## Sc<sub>3</sub>ReB<sub>7</sub> (No. 63)
r2SCAN results
bulk modulus: 206 GPa

## ZrTiAuN (No. 63)
r2SCAN results
bulk modulus: 187 GPa

## MoRuIrO<sub>6</sub> (No. 156)
PET-OMat-S (machine-learned potential) results
bulk modulus: 268 GPa

## half-Heusler ScPdSb (F-43m)
r2SCAN results
bulk modulus: 109 GPa